Calculated properties

[the Bethe-Salpeter equation for an X-ray absorption spectrum (on r2SCAN's bands)] RbH2I3O9 (P1): σ_abs at the first O K-edge XAS peak (BSE) = 3.41 Mb
[the Bethe-Salpeter equation for an X-ray absorption spectrum (on r2SCAN's bands)] WOF6 (Cm): σ_abs at the first O K-edge XAS peak (BSE) = 4.05 Mb
[the Bethe-Salpeter equation for an X-ray absorption spectrum (on r2SCAN's bands)] CeAgPO (R-3m): σ_abs at the first O K-edge XAS peak (BSE) = 1.90 Mb
[the Bethe-Salpeter equation for an X-ray absorption spectrum (on r2SCAN's bands)] ramsdellite TiO2 (Pnma), element: O, site: O2 (remark: at one of O's 2 sites): σ_abs at the first O K-edge XAS peak (BSE) = 2.18 Mb